DFT results

With r2SCAN, we obtain for Pd$_6$ZnAl (P4/mmm, tetragonal) a plasma frequency of 5.53 eV, a rms Fermi velocity of 4.38 ×10⁵ m/s, a resistivity times mean free path of 8.56 ×10⁻¹⁶ Ω m², a lowest plasma frequency of 5.22 eV, a highest plasma frequency of 5.67 eV and a resistivity times mean free path along best axis of 8.32 ×10⁻¹⁶ Ω m². With r2SCAN+rVV10, we obtain for P-3m1 PtSe2(0001) on Fm-3m MgSe(100) (remark: this method failed a lab check: work of separation) a work of separation of 0.309 J/m². Calculations on Zn$_3$Ga$_4$N$_6$ (Pnnm, orthorhombic) (temperature: 300) with r2SCAN yield a lattice thermal conductivity in its best direction at 300 K by the Boltzmann equation in r2SCAN of 55.24 W/(m K), a mean lattice thermal conductivity with one isotope of each element at 300 K by the Boltzmann equation in r2SCAN of 45.03 W/(m K), a share of the heat-carrying phonons' scattering that is by four-phonon collisions at 300 K by the Boltzmann equation in r2SCAN of 4.0 %, a free path beyond which half of the heat is carried at 300 K by the Boltzmann equation in r2SCAN of 247.3 nm, a lattice thermal conductivity along a at 300 K by the Boltzmann equation in r2SCAN of 49.36 W/(m K) and a lattice thermal conductivity along b at 300 K by the Boltzmann equation in r2SCAN of 15.11 W/(m K). Calculations on BaNiZnAs$_2$ (I$\bar{4}$m2, tetragonal) with SevenNet-l3i5 (machine-learned potential) yield a lowest optical phonon at the zone centre (negative if imaginary) of -38.13 cm⁻¹. With r2SCAN+rVV10, we obtain for Y$_3$BiSb$_2$ (P$\bar{3}$m1, trigonal) (remark: metallic, and in good metals electrons carry most of the heat) a bulk over shear modulus of 1.62, a longitudinal sound speed of 4.20 km/s, a transverse sound speed of 2.44 km/s, a mean sound speed of 2.71 km/s, a Debye temperature of 260 K and a minimum lattice thermal conductivity of 0.52 W/(m K). Calculations on the (010) surface plane of LaFe$_2$Al$_{10}$ (Cmcm, orthorhombic) with r2SCAN yield a surface energy of 1.3 J/m². Calculations on Al on Si's site in SrSiO3 (P-1) (site 2i at 0.04 0.02 0.7) with r2SCAN with HSE06 band edges yield an emission width at 300 K (electron capture at charge 0) of 0.72 eV. With HSE06 with spin–orbit coupling, we obtain for mobile electrons in molybdenum trioxide-II a Seebeck coefficient at 900 K (doping 1e+18 per cm³) of -726 μV/K, a Seebeck coefficient at 900 K (doping 1e+19 per cm³) of -528 μV/K, a Seebeck coefficient at 900 K (doping 1e+20 per cm³) of -331 μV/K and a Seebeck coefficient at 900 K (doping 1e+21 per cm³) of -146 μV/K. Calculations on CuCrZrS4 (Cm) with r2SCAN yield an elastic constant (C44) of 44.8 GPa, an elastic constant (C55) of 17.2 GPa, an elastic constant (C66) of 17.9 GPa, an elastic constant (C15) of 5.9 GPa, an elastic constant (C25) of 4.3 GPa and an elastic constant (C35) of -9.1 GPa. With r2SCAN+rVV10, we obtain for RbAgHgCl4 (P21/m) a computed least direct gap of 1.87 eV and a computed band gap with spin-orbit coupling of 1.83 eV. With r2SCAN, we obtain for CsCaTlF$_4$ (I4mm, tetragonal) a mean electron effective mass of 0.77 electron masses. With r2SCAN, we obtain for NaTbS$_2$ (R$\bar{3}$m, rhombohedral) a hole mass (in the ab plane) of 0.88 m_e and a hole mass (along c) of 2.1 m_e. With r2SCAN, we obtain for Ti$_3$Zn$_5$ (Cmmm, orthorhombic) a plasma frequency of 2.91 eV, a rms Fermi velocity of 2.98 ×10⁵ m/s, a resistivity times mean free path of 18.4 ×10⁻¹⁶ Ω m², a lowest plasma frequency of 2.33 eV, a highest plasma frequency of 3.73 eV and a resistivity times mean free path along best axis of 11.5 ×10⁻¹⁶ Ω m². Calculations on CuTlGeS$_4$ (I$\bar{4}$, tetragonal) (at the lattice parameters of CuInGeS$_4$) with PBEsol (remark: doubtful) yield a static dielectric constant of 15. With PBEsol, we obtain for Lu$_2$CuAl$_3$ (Cm, monoclinic) a computed band gap of 0.0 eV. With HISS, we obtain for Ba4MgCd (P4/mmm) a lowest optical phonon at the zone centre (negative if imaginary) of 24.96 cm⁻¹.